DFT results

At the r2SCAN meta-GGA level, Ga₂SiS [I-42d] (uniaxial [100] strain of +2%, laterally clamped) (remark: without LO-TO splitting) shows a top optical phonon of 404 cm⁻¹.

At the HSE06 + spin-orbit coupling level, CB electrons in Cs₂PdI₂Cl₄ [I4/mmm] shows a Seebeck coefficient at 300 K (doping 1e+18 per cm³) of -477 μV/K, a Seebeck coefficient at 300 K (doping 1e+19 per cm³) of -284 μV/K, a Seebeck coefficient at 300 K (doping 1e+20 per cm³) of -128 μV/K and a Seebeck coefficient at 300 K (doping 1e+21 per cm³) of -32 μV/K.

According to r2SCAN meta-GGA, the (110) NaCaSbO₄ surface [Pbcn] has a surface ionization energy of 5.0 eV.

At the r2SCAN meta-GGA level, ZnInGaO₄ [R3m] (remark: signs depend on the cell's orientation) shows a piezoelectric stress coefficient (e15) of 0.24 C/m², a piezoelectric stress coefficient (e22) of 0.20 C/m², a piezoelectric stress coefficient (e31) of 0.27 C/m² and a piezoelectric stress coefficient (e33) of -0.66 C/m².

According to r2SCAN meta-GGA, Zr₄AuGa [P4/mcc] has an energy of formation of -0.5 eV per atom.

At the HSE06 hybrid DFT level, ordered HgS₀.₂₅Se₀.₂₅Te₀.₅ [I-42m] (uniaxial strain ε = -1.2% along [110]) shows a volume of 31 Å³ per atom.

At the HISS level, a (001) thin film of Ag₄Cu (t_film ≈ 11 Å, surface ∥ parent {103}_tet) shows a theoretical band gap of 0.0 eV.

According to r2SCAN meta-GGA, a Hf–S defect pair (Hf_Ga–S_O) in monoclinic Ga₂O₃ has a binding energy (positive if they attract) (Hf_Ga(+1) + S_O(+2) → Hf_Ga–S_O(+3)) of -1.06 eV and a binding energy (positive if they attract) (Hf_Ga(+1) + S_O(0) → Hf_Ga–S_O(+1)) of -0.55 eV.